DFT results

[PBEsol] Mn₃CrW₂ (No. 166): conventional cell volume (hexagonal axes) = 219.4 Å³, number of formula units Z = 3
[non-SCC DFTB (tight binding)] rock-salt SiC (No. 225): unit cell volume = 91.10 Å³, number of atoms in the cell = 8
[r2SCAN] AlRhRuZr (No. 129): unit cell volume = 123.3 Å³, number of atoms in the cell = 8
[MACE-MPA-0 (machine-learned potential)] Pd3Pt3Ge8 (P2/m): volume of the unit cell = 250.1 Å³, number of atoms in the cell = 14
[GFN1-xTB (tight binding)] Pt₈Hf (No. 139): cell volume V = 325.6 Å³, number of formula units Z = 2
[HISS] Zn₂Zr₃La₂ (No. 160): unit cell volume (hexagonal axes, 21 atoms) = 529.9 Å³
[PBE] EuCaH₄ (No. 11): conventional cell volume = 151.6 Å³, number of atoms in the cell = 12
[PBE+D3(BJ)] ZnCdCl₂Br₂ (No. 8): cell volume V = 303.6 Å³, number of formula units Z = 2
[r2SCAN+rVV10] HgMgSeS (No. 160): unit cell volume (hexagonal axes) = 307.9 Å³, number of formula units Z = 3
[PBEsol] Sc5Ag4Si (P4/mmm): conventional cell volume = 189.5 Å³, number of formula units Z = 1
[PW91] GaInN₂ (No. 156): unit cell volume (16 atoms) = 226.5 Å³
[r2SCAN] AuReTa₂ (No. 129): conventional cell volume = 134.5 Å³, number of formula units Z = 2
[r2SCAN] LuSiO₃ (No. 92): volume of the conventional unit cell (40 atoms) = 489.6 Å³
[PBEsol] V₆GeSi (No. 200): cell volume (8 atoms) = 102.7 Å³
[LAK] HgRbCsTe (No. 215): cell volume V = 709.4 Å³, number of atoms in the cell = 16, volume per atom = 44.34 Å³
[RPBE] HfCs₂F₆ (No. 164): unit cell volume (Z = 1) = 214.1 Å³
[r2SCAN] CsRbPbSnBi2 (P212121): unit-cell volume (24 atoms) = 1105 Å³, volume per atom = 46.04 Å³
[r2SCAN+rVV10] Ga₃InP₃As (No. 156): unit cell volume = 176.1 Å³, number of formula units Z = 1
[r2SCAN] Cd₈S₃O₂SeTe₂ (No. 25): cell volume V (Z = 1) = 405.9 Å³, volume per atom = 25.37 Å³
[HSE06+D3] TlOH (Cmc21): unit cell volume (Z = 4) = 203.2 Å³
[r2SCAN] InMn₃C (No. 221): unit cell volume (5 atoms) = 68.30 Å³
[HSE06] LaAsS (Pnma): unit-cell volume (Z = 4) = 284.8 Å³
[r2SCAN] NbNiBa₂O₆ (No. 225): cell volume V = 516.0 Å³, number of formula units Z = 4, volume per atom = 12.90 Å³
[HSE06] GaTl₂La₃ (No. 164): unit cell volume = 179.9 Å³, number of formula units Z = 1, volume per atom = 29.98 Å³